DFT results

We ran DFT-r2SCAN on intermetallic BaMgIn<sub>2</sub>Al (I-4m2) and found that its ρλ along the worst axis is 48.8 ×10⁻¹⁶ Ω m².
We ran DFT-r2SCAN on CaGe4O9 (C2) and found that its avg. on-site spring constant k of Ca is 87 N/m, its avg. on-site spring constant k of Ge is 540 N/m and its avg. on-site spring constant k of O is 290 N/m.
When monoclinic Li3 Pa2 S6 U1 (C2/m) is calculated with DFT-r2SCAN, the volume is 21 A^3/atom.
We ran DFT-r2SCAN on Pd12In3Bi (P4/mmm) and found that its volume is 16 A^3/atom.